Calculated properties

L12 Ni3Pd in Pm-3m | GGA-PBEsol | θ<sub>D</sub> from the mean sound velocity: 452.2 K
RbCr<sub>5</sub>S<sub>8</sub> in C2/m, #12 | r²SCAN | stiffness coefficient c<sub>44</sub>: 41.3 GPa | stiffness coefficient c<sub>55</sub>: 31.5 GPa | stiffness coefficient c<sub>66</sub>: 42.8 GPa | stiffness coefficient c<sub>15</sub>: 2.4 GPa | stiffness coefficient c<sub>25</sub>: 6.5 GPa | stiffness coefficient c<sub>35</sub>: 15.7 GPa
zinc-blende SiGe, O<sub>i</sub>-O<sub>i</sub> pair, modeled as an ordered alloy | HSE | E<sub>b</sub> for Fermi energy at the valence band edge (positive means attraction): 0.58 eV | E<sub>b</sub> for Fermi energy at mid-gap (positive means attraction): 0.58 eV | E<sub>b</sub> for Fermi energy at the conduction band edge (positive means attraction): 0.58 eV | E<sub>b</sub> for neutral defects (positive means attraction): 0.58 eV
AgLaSn in P6<sub>3</sub>/mmc, #194, at the lattice parameters of MgLaSn | optB88-vdW | density of states within about 0.2 eV of the Fermi energy: 0.554 states/eV per atom
ilmenite-type MgSnO3 in R-3, interstitial O, in the growth that favours it most | r2SCAN with HSE06 band edges | defect formation enthalpy with the Fermi energy at midgap: 3.34 eV
Li<sub>2</sub>MnScS<sub>4</sub> in P2/m, #10 | r2SCAN with spin–orbit coupling | magnetization due to electron spin: 0.34 T
Mn<sub>3</sub>Ga in Fm-3m, #225 | r²SCAN | unscreened Drude plasma energy: 4.39 eV | ħω of the lowest plasmon: 14.69 eV | solar-weighted absorptance of an optically thick sample: 51 % | fraction of daylight transmitted by a 10-nm-thick film: 42 % | mean ε2 over 800–2500 nm (interband only, no Drude term): 19
Ba<sub>2</sub>ScHfSe<sub>6</sub> in Fm-3m, #225 | r2SCAN+rVV10 (remark: metallic, and in good metals electrons carry most of the heat) | bulk/shear modulus ratio: 2.07 | longitudinal speed of sound: 4.22 km/s | v<sub>t</sub>: 2.29 km/s | average sound velocity: 2.55 km/s | Debye temperature T<sub>D</sub>: 250 K | glass limit of κ<sub>lat</sub>: 0.53 W/m-K